First-principles data

With HSE06 with r²SCAN's spin-orbit shift, we obtain for a GaS/BiBrTe van der Waals heterostructure a calculated bandgap of GaS of 3.30 eV.